Crystal; Symmetry; Theory; Remark; Result
SrAgSbSe3; P2_1/m, No. 11; r2SCAN+rVV10; -; stiffness coefficient c46 -2.3 GPa
NbMn4Fe; F-43m, No. 216; r2SCAN meta-GGA; -; "stiffness coefficient c11 250 GPa; stiffness coefficient c12 71.2 GPa; stiffness coefficient c44 91.9 GPa"
Y3Ga5; Pnma, No. 62; r2SCAN meta-GGA; -; "stiffness coefficient c44 48.7 GPa; stiffness coefficient c55 38.7 GPa; stiffness coefficient c66 47.4 GPa"
Pd5Si2; C2/c, No. 15; r2SCAN meta-GGA; -; stiffness coefficient c46 18.9 GPa
BaAu2Te2S6; P-1; r2SCAN+rVV10; -; "stiffness coefficient c45 -4.0 GPa; stiffness coefficient c46 2.2 GPa; stiffness coefficient c56 -3.8 GPa"
CaRuZn3; Cmcm, No. 63; r2SCAN meta-GGA; elastically unstable; "stiffness coefficient c44 -17.7 GPa; stiffness coefficient c55 28.7 GPa; stiffness coefficient c66 53.2 GPa"
SrMg4In15; P4/mmm, No. 123; r2SCAN meta-GGA; -; "stiffness coefficient c11 60.4 GPa; stiffness coefficient c12 34.1 GPa; stiffness coefficient c13 35.4 GPa; stiffness coefficient c33 63.0 GPa; stiffness coefficient c44 10.6 GPa; stiffness coefficient c66 14.1 GPa"
RbH3P2O6; P-1; r2SCAN meta-GGA; -; "stiffness coefficient c24 -4.3 GPa; stiffness coefficient c25 2.5 GPa; stiffness coefficient c26 -1.2 GPa; stiffness coefficient c34 -0.7 GPa; stiffness coefficient c35 -0.6 GPa; stiffness coefficient c36 -0.4 GPa"
YNiIr; Imma, No. 74; r2SCAN meta-GGA; -; "stiffness coefficient c11 246 GPa; stiffness coefficient c12 117 GPa; stiffness coefficient c13 141 GPa; stiffness coefficient c22 289 GPa; stiffness coefficient c23 130 GPa; stiffness coefficient c33 232 GPa"
SrPd2Si; Cmcm; r2SCAN meta-GGA; elastically unstable; "stiffness coefficient c44 12.4 GPa; stiffness coefficient c55 41.7 GPa; stiffness coefficient c66 -0.9 GPa"
low albite (NaAlSi3O8); -; r2SCAN meta-GGA; -; "stiffness coefficient c44 39.7 GPa; stiffness coefficient c55 26.6 GPa; stiffness coefficient c66 30.2 GPa; stiffness coefficient c14 11.2 GPa; stiffness coefficient c15 8.2 GPa; stiffness coefficient c16 0.7 GPa"
PbMn(PO4)2; C2/m, No. 12; r2SCAN+U; -; "stiffness coefficient c11 132 GPa; stiffness coefficient c12 63.4 GPa; stiffness coefficient c13 32.9 GPa; stiffness coefficient c22 256 GPa; stiffness coefficient c23 68.1 GPa; stiffness coefficient c33 137 GPa"
Hf(HPO4)2·H2O; P2_1/c, No. 14; r2SCAN+rVV10; -; "stiffness coefficient c44 26.3 GPa; stiffness coefficient c55 27.3 GPa; stiffness coefficient c66 46.4 GPa; stiffness coefficient c15 -8.6 GPa; stiffness coefficient c25 9.8 GPa; stiffness coefficient c35 2.1 GPa"
W2CoPt; I4/mmm, No. 139; r2SCAN meta-GGA; -; "stiffness coefficient c11 356 GPa; stiffness coefficient c12 272 GPa; stiffness coefficient c13 213 GPa; stiffness coefficient c33 441 GPa; stiffness coefficient c44 173 GPa; stiffness coefficient c66 240 GPa"
AgCr2S4; C2/m, No. 12; r2SCAN meta-GGA; elastically unstable; "stiffness coefficient c44 34.2 GPa; stiffness coefficient c55 25.0 GPa; stiffness coefficient c66 2.4 GPa; stiffness coefficient c15 1.4 GPa; stiffness coefficient c25 8.4 GPa; stiffness coefficient c35 -9.8 GPa"
Pd(SO4)2; C2/m, No. 12; r2SCAN+rVV10; -; stiffness coefficient c46 -3.0 GPa
InUF6; Fm-3m, No. 225; r2SCAN+U; -; "stiffness coefficient c11 30.7 GPa; stiffness coefficient c12 4.1 GPa; stiffness coefficient c44 0.4 GPa"
C22H20Mn2N4O12P2; P-1, No. 2; r2SCAN+rVV10; -; "stiffness coefficient c24 -1.7 GPa; stiffness coefficient c25 -2.5 GPa; stiffness coefficient c26 2.2 GPa; stiffness coefficient c34 3.8 GPa; stiffness coefficient c35 -3.5 GPa; stiffness coefficient c36 -3.4 GPa"
Mn3Al4Si2; C2; r2SCAN meta-GGA; -; "stiffness coefficient c44 59.1 GPa; stiffness coefficient c55 70.0 GPa; stiffness coefficient c66 77.2 GPa; stiffness coefficient c15 4.1 GPa; stiffness coefficient c25 -8.4 GPa; stiffness coefficient c35 -0.4 GPa"
CaCrAl11; C2/m, No. 12; r2SCAN meta-GGA; -; stiffness coefficient c46 -6.5 GPa
C10H8Br2CdCl2N2; P21/c; r2SCAN+rVV10; -; "stiffness coefficient c44 9.5 GPa; stiffness coefficient c55 6.1 GPa; stiffness coefficient c66 3.8 GPa; stiffness coefficient c15 -0.4 GPa; stiffness coefficient c25 4.8 GPa; stiffness coefficient c35 3.0 GPa"
Sr6BiSb2As; P21/c; r2SCAN+rVV10; -; stiffness coefficient c46 -2.5 GPa
CeAgP4O12; P2_1/c, No. 14; r2SCAN+U; -; "stiffness coefficient c11 115 GPa; stiffness coefficient c12 31.8 GPa; stiffness coefficient c13 37.0 GPa; stiffness coefficient c22 91.6 GPa; stiffness coefficient c23 16.7 GPa; stiffness coefficient c33 88.5 GPa"
Y3Zn3Ga; Imm2, No. 44; r2SCAN meta-GGA; -; "stiffness coefficient c11 80.2 GPa; stiffness coefficient c12 58.9 GPa; stiffness coefficient c13 41.6 GPa; stiffness coefficient c22 121 GPa; stiffness coefficient c23 51.6 GPa; stiffness coefficient c33 125 GPa"